Calculated properties

crystal & space group & system & theory & remark & result \\
\hline
In$_x$Al$_{1-x}$As (x = 0.489) & F$\bar{4}$3m & statistically disordered mixed crystal & r2SCAN+rVV10 & - & alloy mixing energy E$_{mix}$ 10.8 meV atom⁻¹; symmetric Margules parameter W 0.087 eV per shared site; crystal density 4.78 g/cm^3; relative excess volume V^E/V$_{Vegard}$ -0.4 % \\
V$_x$Ti$_{1-x}$O$_2$ (x = 0.5) & Pmma & statistically disordered mixed crystal & r2SCAN+U & The cell didn't keep the structure that is given, since the atoms of one kind of site moved 0.16 Å together, so its values are those of a distorted form & alloy mixing energy E$_{mix}$ 11.4 meV atom⁻¹; symmetric Margules parameter W 0.137 eV per shared site; net spin magnetic moment per atom 0.17 μB/atom; crystal density 4.43 g/cm^3; relative excess volume V^E/V$_{Vegard}$ 0.1 % \\
YMgZn$_{1-x}$Al$_x$ (x = 0.524) & P$\bar{6}$2m & statistically disordered mixed crystal & DFT (r2SCAN) & - & alloy mixing energy E$_{mix}$ 6.6 meV atom⁻¹; symmetric Margules parameter W 0.079 eV per shared site; crystal density 3.78 g/cm^3; relative excess volume V^E/V$_{Vegard}$ -0.3 % \\
La$_3$Nb$_{0.7}$Sb$_{0.3}$O$_7$ & Cmcm & statistically disordered mixed crystal & DFT (r2SCAN) & The cell didn't keep the structure that is given, since the atoms of one kind of site moved 0.17 Å together, so its values are those of a distorted form & alloy mixing energy E$_{mix}$ -0.6 meV atom⁻¹; symmetric Margules parameter W -0.034 eV per shared site; crystal density 6.32 g/cm^3; relative excess volume V^E/V$_{Vegard}$ 0.4 % \\
CaV$_x$Mn$_{1-x}$O$_3$ (x = 0.5) & Pnma & statistically disordered mixed crystal & r2SCAN+U & - & alloy mixing energy E$_{mix}$ -11.1 meV atom⁻¹; symmetric Margules parameter W -0.222 eV per shared site; crystal density 4.35 g/cm^3; relative excess volume V^E/V$_{Vegard}$ 2.3 % \\
GdV$_x$Ti$_{1-x}$O$_3$ (x = 0.5) & Pnma & statistically disordered mixed crystal & r2SCAN+U & - & alloy mixing energy E$_{mix}$ -9.8 meV atom⁻¹; symmetric Margules parameter W -0.196 eV per shared site; net spin magnetic moment per atom 1.10 μB/atom; crystal density 7.22 g/cm^3; relative excess volume V^E/V$_{Vegard}$ 0.1 % \\
(Ta$_x$V$_{1-x}$)$_2$O$_5$ (x = 0.25) & C2/c & statistically disordered mixed crystal & DFT (r2SCAN) & - & alloy mixing energy E$_{mix}$ 13.0 meV atom⁻¹; symmetric Margules parameter W 0.242 eV per shared site; crystal density 5.47 g/cm^3; relative excess volume V^E/V$_{Vegard}$ 0.8 % \\
VFeO$_3$ & R$\bar{3}$c & statistically disordered mixed crystal & r2SCAN+U & - & alloy mixing energy E$_{mix}$ 7.1 meV atom⁻¹; symmetric Margules parameter W 0.071 eV per shared site; crystal density 5.06 g/cm^3; relative excess volume V^E/V$_{Vegard}$ 0.1 % \\
Sc2S1.1Se1.9 & Fddd & random alloy & DFT (r2SCAN) & - & alloy mixing energy E$_{mix}$ 6.2 meV atom⁻¹; symmetric Margules parameter W 0.045 eV per shared site; crystal density 3.95 g/cm^3; relative excess volume V^E/V$_{Vegard}$ 0.0 % \\
GaN0.929As0.071 & P63mc & random alloy & DFT (r2SCAN) & - & alloy mixing energy E$_{mix}$ 95.3 meV atom⁻¹; symmetric Margules parameter W 2.873 eV per shared site; crystal density 6.09 g/cm^3; relative excess volume V^E/V$_{Vegard}$ -0.1 % \\
Ta$_5$Si$_{2.25}$Ga$_{0.75}$ & I4/mcm & statistically disordered mixed crystal & DFT (r2SCAN) & - & alloy mixing energy E$_{mix}$ -24.6 meV atom⁻¹; symmetric Margules parameter W -0.350 eV per shared site; crystal density 13.24 g/cm^3; relative excess volume V^E/V$_{Vegard}$ 0.0 % \\
Y$_x$Ca$_{1-x}$Ge (x = 0.733) & Cmcm & statistically disordered mixed crystal & DFT (r2SCAN) & - & alloy mixing energy E$_{mix}$ 21.9 meV atom⁻¹; symmetric Margules parameter W 0.224 eV per shared site; crystal density 5.34 g/cm^3; relative excess volume V^E/V$_{Vegard}$ -0.5 % \\